Computed values

PBEsol, with HSE06's band energies gives chalcopyrite-type LiPN2 an acoustic phonons' share of the electrons' resistance, to the nearest 5% of 15 %, a momentum relaxation time of electrons of 75 fs, an electron mobility from full matrix elements, along the best axis of 310 cm²/(V s), a size of the Seebeck coefficient with 10¹⁸ electrons per cm³, by that model of 340 μV/K, an electrons' density-of-states mass on HSE06's bands of 0.44 mₑ and an electron mobility in the basal plane, where the crystal is tetragonal, trigonal or hexagonal of 300 cm²/(V s).